Within DFT-HSE06, a thin (010)-oriented layer of MgPd3P (about 8 Å thick, orientation given in the ordered crystal's axes, with mercury in place of the outermost magnesium) is found to have a vacuum work function of 4.66 eV.
Within TASK, ordered Hg0.8Zn0.2S [I-4m2] is found to have a theoretical energy band gap of 0.74 eV.
Within vdW-DF-C09, a (100)-oriented Co4Pt4Ni surface [I4/mmm] (7.9-Å-thick slab) is found to have a theoretical energy band gap of 0.00 eV.
Within DFT-r2SCAN, GaAlBi [P21/m] is found to have a partial DOS of Ga 4s states at EF per eV and Ga atom of 0.085, a partial DOS of Ga 4p states at EF per eV and Ga atom of 0.18, a partial DOS of Al 3p states at EF per eV and Al atom of 0.20, a partial DOS of Bi 6s states at EF per eV and Bi atom of 0.034 and a partial DOS of Bi 6p states at EF per eV and Bi atom of 0.41.